Simulation summary

Ni9O10 (P-1), at 300 K by r²SCAN+U -> κL 12 W/m-K, monoisotopic lattice thermal conductivity 12 W/m-K, polycrystalline lattice thermal conductivity (100 nm grain size) 7.4 W/m-K, lattice contribution to the thermal diffusivity 3.5 mm²/s, CV per unit volume 3.48 MJ/(m³ K), heat-capacity-weighted anharmonic linewidth (% of frequency) 1.4
Ba3MgPt2O9 (P6_3/mmc) by r2SCAN (remark: metallic, and in good metals electrons carry most of the heat) -> K/G 2.31, compressional wave velocity 4.81 km/s, shear wave velocity 2.52 km/s, average sound velocity 2.82 km/s, Debye temp. 350 K, κ_min 0.95 W/m-K